First-principles data

| compound | symmetry | functional | result |
|---|---|---|---|
| D03 Ni3Sn | - | DFT (r2SCAN) | reflectance (λ = 450 nm) 40 %; reflectance (λ = 550 nm) 49 %; reflectance (λ = 633 nm) 54 %; reflectance (λ = 650 nm) 54 % |
| CaLa2Ga | P4mm | PET-MAD-S 1.6 (machine-learned potential) | frequency of the lowest Γ-point optical mode (negative values denote imaginary frequencies) 60.77 cm-1 |